Computed values

1. trigonal BiMgNaI6 [P312]: r2SCAN volume per atom 40.1 A^3/atom
2. HfZrVS6 [P312]: r²SCAN+D3(BJ) volume per atom 20.7 A^3/atom
3. hexagonal Pb3Si3N8 [P-6]: GAM volume per atom 14.4 A^3/atom
4. orthorhombic VMgSiO4 [Pnma]: r2SCAN volume per atom 10.6 A^3/atom